Calculations on Hf2Si2PCl (P4mm) with PET-OMat-S (machine-learned potential) yield a cell volume (Z = 1) of 102.7 Å³.
With DFT (r2SCAN), we obtain for La2O2Te (P-3m1) a cell volume of 113.3 Å³ and a number of formula units Z of 1.
Calculations on Cs2PdBi2 (Cmcm) with DFT (PBEsol) yield a cell volume (20 atoms) of 791.8 Å³.
Calculations on La3Co (Pnma) with DFT (r2SCAN) yield a cell volume of 479.0 Å³ and a number of formula units Z of 4.
With rVV10, we obtain for Zr3S2Se4 (P-3m1) a cell volume of 225.3 Å³, a number of atoms in the cell of 9 and a volume per atom of 25.03 Å³.
Calculations on MgAg8Sn2 (C2/m) with PET-OMat-S (machine-learned potential) yield a cell volume (22 atoms) of 421.5 Å³.
Calculations on Pt3GeSe4Te4 (Cm) with rVV10 yield a cell volume of 592.7 Å³, a number of formula units Z of 2 and a volume per atom of 24.70 Å³.
Calculations on TaW (Cmmm) with CHGNet 0.3.0 (machine-learned potential) yield a cell volume (Z = 2) of 68.25 Å³.
Calculations on MgHg2S2Se (P3m1) with SevenNet-0 (machine-learned potential) yield a cell volume of 161.4 Å³, a number of formula units Z of 1 and a volume per atom of 26.91 Å³.
Calculations on Sr3ZnO (Pm-3m) with rMS-RPBEl yield a cell volume (5 atoms) of 144.4 Å³ and a volume per atom of 28.89 Å³.
Calculations on Zn2SnAs2Se (I-4m2) with DFT (r2SCAN) yield a cell volume of 293.4 Å³, a number of formula units Z of 2 and a volume per atom of 24.45 Å³.
Calculations on Mg2ZnAs2 (P3m1) with DFT (r2SCAN) yield a cell volume of 100.1 Å³, a number of atoms in the cell of 5 and a volume per atom of 20.01 Å³.